Simulation summary

| Compound | Symmetry | Theory | Result |
|---|---|---|---|
| NaMn2Te4 | R-3m, #166 | r2SCAN+rVV10 | absolute value of the spin moment μS at the Mn site (SOC included) 3.96 μ_B; total spin mag. moment incl. SO coupling 7.16 μB per formula unit |
| Pu2TeCl2 | R-3m | r2SCAN+rVV10 | absolute value of the spin moment μS at the Pu site (SOC included) 5.06 μ_B |
| RbSrUCl6 | P-31c, #163 | r2SCAN+U | absolute value of the spin moment μS at the U site (SOC included) 2.62 μ_B; total spin mag. moment incl. SO coupling 2.90 μB per formula unit |
| HfCoCuSn | F-43m, #216 | r2SCAN | absolute value of the spin moment μS at the Co site (SOC included) 0.81 μ_B |
| Pd3PtAu | P21/c, #14 | r2SCAN | absolute value of the spin moment μS at the Pd site (SOC included) 0.00 μ_B; absolute value of the spin moment μS at the Pt site (SOC included) 0.00 μ_B; total spin mag. moment incl. SO coupling 0.00 μB per formula unit |
| Tl3In3CrCl8 | C2/m, #12 | r2SCAN+U+rVV10 | absolute value of the spin moment μS at the Cr site (SOC included) 3.48 μ_B |
| GdHIBr | P63mc, #186 | r2SCAN+rVV10 | absolute value of the spin moment μS at the Gd site (SOC included) 6.85 μ_B |
| TlOsBr6 | C2/c, #15 | r2SCAN+rVV10 | absolute value of the spin moment μS at the Os site (SOC included) 1.50 μ_B |
| MnSn2F6 | P-3m1, #164 | r2SCAN+U+rVV10 | absolute value of the spin moment μS at the Mn site (SOC included) 4.28 μ_B; total spin mag. moment incl. SO coupling 5.00 μB per formula unit |
| CoRh2Pt | I-4m2, #119 | r2SCAN | absolute value of the spin moment μS at the Co site (SOC included) 2.23 μ_B; absolute value of the spin moment μS at the Pt site (SOC included) 0.22 μ_B; total spin mag. moment incl. SO coupling 2.93 μB per formula unit |
| Mn3Sb2O4I4 | Cmce, #64 | r2SCAN+U+rVV10 | absolute value of the spin moment μS at the Mn site (SOC included) 4.03 μ_B |
| KSr3PtO6 | R-3c | r2SCAN | absolute value of the spin moment μS at the Pt site (SOC included) 0.24 μ_B; total spin mag. moment incl. SO coupling 0.74 μB per formula unit |